First-principles data

DFT (r2SCAN) predicts that the (100) face of Au3Cu [Pmmn] (d_slab = 11.6 Å) has a mean distance to the closest neighbouring atom of 2.766 Å, a z_max − z_min of the slab's atomic positions of 9.467 Å and a shortest interatomic distance of 2.723 Å.
DFT (r2SCAN) predicts that Pd9CuGa2 [P4/mmm] has an imaginary part of the dielectric constant due to interband transitions at 3 eV of 12 and an imaginary part of the dielectric constant due to interband transitions at 5 eV of 6.4.